Within DFT-r2SCAN, NbPdP [Pnma] is found to have a states at the Fermi level of 0.24 per eV per atom.